compound & symmetry & case & theory & remark & result \\
\hline
cubic MoTaZn₄ & #216 & on the lattice of ZrMoZn4 & hybrid DFT (HSE06) & - & theoretical bandgap energy 0.00 eV \\
orthorhombic ordered Cd₀.₂₅Zn₀.₇₅S₀.₅Se₀.₅ & #25 & - & DFT (r2SCAN) & - & formation enthalpy -0.87 eV per atom \\
rhombohedral B₂NiO₆Sn & #148 & - & r2SCAN+U and HSE06 & - & clamped-ion dielectric permittivity ε(∞) 3.44; ionic part of the relative permittivity 4.51; real part of the refractive index 1.86; Δn 0.107; sub-bandgap reflectance 0.090; electronic contribution to the polarizability 10.1 Å³ per formula unit \\
hexagonal BaNi₃Si₂ & #194 & - & DFT (r2SCAN) & - & mean Ba Bader volume 26.7 Å^3; mean Ni Bader volume 14.0 Å^3; mean Si Bader volume 16.1 Å^3 \\
orthorhombic CMo₂N₂Nb & #38 & - & DFT (r2SCAN) & - & near-Fermi-level density of states (DOS, window half-width ≈ 0.2 eV) 0.327 states/eV per atom; Drude ħω_p (rms average over x, y and z) 4.295 eV; orientationally averaged ρλ figure of merit 13.22 10⁻¹⁶ Ω m² \\
Ag2Ti4O9 & C2/m & Ag on Ti's site, site 4i at 0.3 0 0.61 & r2SCAN with HSE06 band edges & further charges may be stable & number of unpaired electrons in the -2 charge state 1; number of unpaired electrons in the -3 charge state 0.00 \\
triclinic C₁₆H₁₅ & #2 & - & r2SCAN+rVV10 shifted to the HSE06 gap & - & refractive index at 589 nm in a direction 36° from the a axis 0.00; n (λ = 589 nm, E at 47° to b) 2.38; refractive index at 589 nm at 22° to the c axis 2.42 \\
tetragonal FePt₂ & #141 & - & DFT (r2SCAN) & - & magnitude of m_s(Fe) with SOC 3.40 μB; magnitude of m_s(Pt) with SOC 0.37 μB; total spin mag. moment incl. SO coupling 4.01 μB per formula unit \\
orthorhombic Br₂CsLaTe & #63 & - & r2SCAN+rVV10 & - & energy above hull (E_hull) 87 meV atom⁻¹; crystal binding energy relative to isolated atoms 4.09 eV per atom; ρ 4.47 g/cm³; formation energy with SOC -1.996 eV per atom \\
arsenopyrite AsFeS & - & at 300 K & DFT (r2SCAN) & - & frequency below which phonons contribute 50% of κ_L in 100 nm grains 132 cm-1; frequency below which phonons contribute 90% of κ_L in 100 nm grains 250 cm-1 \\
Pd2Te3 & R-3m & - & r2SCAN+rVV10 & - & G-modulus 28 GPa; Young modulus 74 GPa \\
rhombohedral ordered ZnSe₀.₇₅S₀.₂₅ & #160 & - & DFT (r2SCAN) & - & percentage change in lattice constant a for a volume change of 1% 0.34; percentage lattice strain Δc/c at 1% volume dilatation 0.32 \\
cubic AlLaScZn & #216 & - & DFT (r2SCAN) & - & mean La Bader volume 23.9 Å^3; mean Sc Bader volume 14.1 Å^3; mean Zn Bader volume 24.7 Å^3; mean Al Bader volume 30.0 Å^3 \\
Ca2Au3Al4Si2 & Cmmm & - & DFT (r2SCAN) & - & intraband plasma frequency 5.20 eV; r.m.s. Fermi speed 7.92 ×10⁵ m/s; ρ_0λ product 14.9 ×10⁻¹⁶ Ω m²; minimum plasma frequency 3.59 eV; largest principal value of ω_p 6.21 eV; product of resistivity and electron mean free path along the most favourable axis 10.7 ×10⁻¹⁶ Ω m² \\
orthorhombic Cs₄Se₄Zn & #18 & - & r2SCAN+rVV10 & - & magnetic moment per atom 0.00 μB/atom \\
Ho-211 (BaCuHo₂O₅) & - & - & HSEsol & - & formation enthalpy -2.96 eV per atom \\
tetragonal ordered LiGa₀.₅Al₀.₅Se₂ & #82 & at 600 K & DFT (r2SCAN) & - & median mean free path (MFP) of heat-conducting phonons 56 nm; thermal-conductivity-weighted median phonon group velocity 2.2 km s⁻¹; τ_median of heat-conducting phonons 23 ps \\
monoclinic ordered CaAuGa₀.₅Al₁.₅ & #8 & - & DFT (r2SCAN) & - & elastic stiffness C11 124 GPa; elastic stiffness C12 53.8 GPa; elastic stiffness C13 27.1 GPa; elastic stiffness C22 152 GPa; elastic stiffness C23 71.0 GPa; elastic stiffness C33 119 GPa \\
orthorhombic O₃PbRb₂ & #62 & Cl atom occupying an O lattice site (Cl_O), site 4c at 0.34 0.25 0.39, in the growth that favours it most & r2SCAN with HSE06 band edges & further charges may be stable & formation energy (charge -1, Fermi level at VBM) 4.82 eV \\
Ba2NiNpS5 & Cmc21 & - & hybrid DFT (HSE06) & - & theoretical direct band gap 1.99 eV \\
tetragonal Cu₈Ni & #139 & - & DFT-PBEsol & - & lowest q = 0 optical phonon frequency ν_opt (minus sign if imaginary) 155.2 cm-1 \\
orthorhombic Na₂O₂PdRb & #58 & - & DFT (r2SCAN) & - & n(Rb 4p) per atom summed over filled states 6.0; band center ε_4p − E_VBM of occupied Rb states -11.35 eV; n(Pd 4d) per atom summed over filled states 8.9; band center ε_4d − E_VBM of occupied Pd states -2.32 eV; n(O 2p) per atom summed over filled states 5.2; band center ε_2p − E_VBM of occupied O states -2.68 eV \\
Ba2CdBiSb & Cmc21 & - & r2SCAN+rVV10 & - & volume per atom 38.6 Å3/atom \\
CaPdF5 & Immm & - & DFT (r2SCAN) & - & theoretical direct band gap 0.75 eV \\
monoclinic ordered In₀.₂₅Al₀.₇₅N & #8 & - & DFT (r2SCAN) & - & CBM shift per unit temperature at 300 K excluding lattice expansion -0.17 meV/K; conduction band edge shift due to zero-point motion in a fixed cell -113 meV; phonon-induced CBM shift at T = 300 K in a fixed cell -140 meV \\
cubic NbOsSb & #216 & - & DFT (r2SCAN) & - & bulk/shear modulus ratio 2.46; longitudinal sound velocity 5.17 km s⁻¹; transverse wave speed c_T 2.65 km s⁻¹; Debye sound velocity v_D 2.97 km s⁻¹; characteristic Debye temperature Θ 327 K; κ_ph,min 0.80 W/mK \\
hexagonal KLuTe₂ & #194 & - & r2SCAN+rVV10 & - & energy above hull (E_hull) 8 meV atom⁻¹; crystal binding energy relative to isolated atoms 4.20 eV per atom; ρ 5.76 g/cm³; formation energy with SOC -1.557 eV per atom \\
Cd6Se3TeS2 & P31m & - & HISS & - & directionally averaged hole effective mass (harmonic mean) 0.348 mₑ; G_H 17.82 GPa; Hill-averaged Young's modulus 48.27 GPa; maximum phonon frequency at Γ (simulation cell) 280.5 cm-1; ΔE_mix vs. P3m1 Cd₂SeTe and P3m1 Cd₂SeS -3.409 meV atom⁻¹; Poisson's ratio (Hill) 0.354 \\
ZnCr5Se8 & F-43m & - & Meep, on r2SCAN & - & wire-grid PER at 365 nm 22.1 dB; WGP transmittance at 365 nm 68 % \\
orthorhombic HfO₆Pb₂ & #60 & (3 1 1) face & r2SCAN+rVV10 & - & surface ionization potential (semilocal DFT) 7.86 eV; surface electron affinity χ from a semilocal functional 6.68 eV \\
amorphous GeAsSbSe (atomic ratio Ge:As:Sb:Se = 7:18:30:45) & - & - & r2SCAN+rVV10 & a learned potential made the glass & mass density 5.075 g/cm³; Young modulus 21.606 GPa; mean coordination number 2.680; bond length (mean) 2.587 Å; formation energy per atom -0.096 eV per atom \\
ZrTiZnIn & P4mm & - & DFT (r2SCAN) & - & fractional change in magnetic moment per fractional change in volume 1.71; K 102 GPa \\